First-principles data

At the MEAM (force field) level, B2 PdCu (Pm-3m) (-1.5% biaxial strain in the (111) plane) shows an E_strain of 5.353 meV per atom and a mean in-plane stress (negative in compression) of -4.509 GPa.

At the r2SCAN+U level, Sr6Ti3MoO14 (strontium titanium molybdenum oxide) (No. 25) shows a stiffness coefficient c11 of 314 GPa, a stiffness coefficient c12 of 80.0 GPa, a stiffness coefficient c13 of 87.5 GPa, a stiffness coefficient c22 of 290 GPa, a stiffness coefficient c23 of 91.6 GPa and a stiffness coefficient c33 of 270 GPa.